{"compound": "TiIr4In3", "space_group": "I4/mmm", "method": "DFT (PBEsol)", "conventional cell volume (16 atoms) [Å³]": 255.7}
{"compound": "SnGe", "space_group": "R3m", "method": "PBE+D3(BJ)", "unit cell volume (hexagonal axes) [Å³]": 899.6, "number of formula units Z": 15}